LDA predicts that ScW2B4 (Immm) has a DOS near EF (about ±0.2 eV) of 0.207 states/eV per atom.